Computed values

[r2SCAN] ScZr5 (Cmmm, No. 65): Sc 3d partial density of states at the Fermi level per eV per Sc atom = 1.00, Zr 4d partial density of states at the Fermi level per eV per Zr atom = 1.32
[r2SCAN] Sc2Rh3In2 (R-3m): Sc 3d partial density of states at the Fermi level per eV per Sc atom = 0.38, Rh 4d partial density of states at the Fermi level per eV per Rh atom = 0.30, In 5s partial density of states at the Fermi level per eV per In atom = 0.047, In 5p partial density of states at the Fermi level per eV per In atom = 0.48
[r2SCAN+rVV10] Rb2In2As3 (C2/m): In 5s partial density of states at the Fermi level per eV per In atom = 0.051, In 5p partial density of states at the Fermi level per eV per In atom = 0.050, As 4s partial density of states at the Fermi level per eV per As atom = 0.014, As 4p partial density of states at the Fermi level per eV per As atom = 0.11
[r2SCAN] YRhCu4 (F-43m, No. 216): Y 4d partial density of states at the Fermi level per eV per Y atom = 1.06, Rh 4d partial density of states at the Fermi level per eV per Rh atom = 0.77, Cu 3d partial density of states at the Fermi level per eV per Cu atom = 0.13
[r2SCAN] LuNi2Al3 (P6/mmm): Lu 5d partial density of states at the Fermi level per eV per Lu atom = 0.57, Lu 4f partial density of states at the Fermi level per eV per Lu atom = 0.002, Ni 3d partial density of states at the Fermi level per eV per Ni atom = 0.32, Al 3p partial density of states at the Fermi level per eV per Al atom = 0.21
[r2SCAN] Y6PS5 (C2/m, No. 12): Y 4d partial density of states at the Fermi level per eV per Y atom = 0.65, P 3p partial density of states at the Fermi level per eV per P atom = 0.068, S 3p partial density of states at the Fermi level per eV per S atom = 0.068
[r2SCAN] Hf2CrPd (P4/mmm, No. 123): Hf 5d partial density of states at the Fermi level per eV per Hf atom = 0.55, Cr 3d partial density of states at the Fermi level per eV per Cr atom = 0.89, Pd 4d partial density of states at the Fermi level per eV per Pd atom = 0.20
[r2SCAN] HoRu4B4 (I41/acd): Ho 5d partial density of states at the Fermi level per eV per Ho atom = 0.55, Ru 4d partial density of states at the Fermi level per eV per Ru atom = 1.26, B 2p partial density of states at the Fermi level per eV per B atom = 0.22
[r2SCAN] W6MoCr (P4/mmm, No. 123): W 5d partial density of states at the Fermi level per eV per W atom = 0.35, Mo 4d partial density of states at the Fermi level per eV per Mo atom = 0.48, Cr 3d partial density of states at the Fermi level per eV per Cr atom = 0.87
[r2SCAN] ScMnPt2 (I4/mmm): Sc 3d partial density of states at the Fermi level per eV per Sc atom = 0.39, Mn 3d partial density of states at the Fermi level per eV per Mn atom = 0.23, Pt 5d partial density of states at the Fermi level per eV per Pt atom = 0.11
[r2SCAN] LaSc2In2 (P4/mbm): La 5d partial density of states at the Fermi level per eV per La atom = 0.97, La 4f partial density of states at the Fermi level per eV per La atom = 0.13, Sc 3d partial density of states at the Fermi level per eV per Sc atom = 1.08, In 5s partial density of states at the Fermi level per eV per In atom = 0.050, In 5p partial density of states at the Fermi level per eV per In atom = 0.35
[r2SCAN] Y3CoAg (P-1): Y 4d partial density of states at the Fermi level per eV per Y atom = 0.88, Co 3d partial density of states at the Fermi level per eV per Co atom = 0.54, Ag 4d partial density of states at the Fermi level per eV per Ag atom = 0.050